Computed values

Q: What does r²SCAN give for SiO2–La2O3–Ta2O5 glass (66.7 mol% SiO2, 20 mol% La2O3, 13.3 mol% Ta2O5) (remark: a learned potential made the glass)?
A: The formation energy is -3.181 eV atom⁻¹.

Q: What does r²SCAN give for Sc4AsTeSe2 (space group No. 10)?
A: The Drude plasma energy ħΩ_p is 3.57 eV, the root-mean-square Fermi velocity is 4.65 ×10⁵ m/s, the ρλ is 19.2 ×10⁻¹⁶ Ω m², the minimum unscreened plasma frequency is 2.79 eV, the largest principal plasma frequency is 3.91 eV and the ρλ product along the best axis is 16.2 ×10⁻¹⁶ Ω m².

Task: estimate the r²SCAN+rVV10 result for BaU2Te5 (space group I4/mcm).
Answer: EFG Vzz (Ba) 0.165 ×10²¹ V/m², electric field gradient asymmetry η at the barium nucleus 0.00, magnitude of the Ba quadrupole coupling constant 0.942 MHz and highest-frequency Ba NQR line 0.471 MHz

Q: What does PET-OMat-S (machine-learned potential) give for the (100) surface of Fe4Co3Pd (space group I4/mmm) (5.8 Å film)?
A: The surface energy γ is 2.13 J/m².